First-principles data

* Sn2Pd2Mg (Pmmn): r²SCAN mean Bader effective charge QB of Mg 1.60 e, mean Bader effective charge QB of Pd -1.07 e, mean Bader effective charge QB of Sn 0.26 e